We ran r2SCAN on InZn3Sc4 [R-3m, no. 166] and found that its B0 is 80 GPa.